Calculated properties

Q: What does the study of a defect in DD-RSH-CAM (with r2SCAN+rVV10's lattice and size correction) give for the point defect V_{Se} in bismuth aluminum selenide BiAlSe3 (space group Ama2)?
A: The defect's acceptor level by DD-RSH-CAM, above the valence-band top is 1.57 eV, the distance of the anion vacancy's deepest level from a band edge, by DD-RSH-CAM is 1.19 eV and the defect's donor level by DD-RSH-CAM, below the conduction-band bottom is 1.19 eV.

Q: What does r2SCAN give for the palladium gold arsenide PdAu14As (space group Amm2)?
A: The electrons per atom (filled shells, As 4p) is 3.5 and the band centre from the Fermi level (filled shells, As 4p) is -4.17 eV.